AlZnAgLa [F-43m] by DFT-r2SCAN => volume per atom 21.2 A^3/atom
Pb2TiO6 [P-31m] by DFT (LDA) (remark: doubtful) => relative permittivity εr (electronic contribution, averaged over directions) 8.414, direction-averaged n(0) 2.901
Ga2Zn3Ag3 [C2/m] by DFT-r2SCAN => occupation n_4p per Ga atom 2.4, DOS-weighted average of E − EF over occupied Ga 4p states -4.01 eV
iron monoboride (FeB) [Cmcm], 300 K by DFT-r2SCAN => third-order anharmonic force in classically sampled thermal configurations as a percent of the harmonic force 14, percentage contribution of four-phonon processes to the scattering of heat-carrying phonons 4, coherence contribution to lattice thermal conductivity in percent 0.00
LaNaP4O12 [P2_1/c] by DFT-r2SCAN => volume per atom 13.4 A^3/atom
Au2Cs3I [Immm] by MACE-MPA-0+D3(BJ) (machine-learned potential) => lowest zone-center optical phonon frequency (negative if imaginary) 22.12 1/cm
AlAuZr2 [Pmmm] by DFT-r2SCAN => optical dielectric constant (real part, 633 nm) -1.8, imaginary part of the relative permittivity at 633 nm 18
Ga2Zn8Ag [C2/m] by DFT-r2SCAN => spectral width of the hyperbolic regime 0.00 eV, avg. Im ε_inter for λ from 800 to 2500 nm 84